CdCu$_2$SiSe$_4$ [#121] by HSE -> volume of the unit cell (16 atoms) 363.6 Å³
ZrKPO$_5$ [#15] by r²SCAN -> unit cell volume 439.3 Å³, number of atoms in the cell 32
NiPtGeSi [#11] by SevenNet-l3i5 (machine-learned potential) -> volume of the unit cell (Z = 2) 116.5 Å³, volume per atom 14.56 Å³
Mg$_2$GeSiP$_4$ [#82] by SCAN0 -> cell volume 336.4 Å³, number of formula units Z 2, volume per atom 21.03 Å³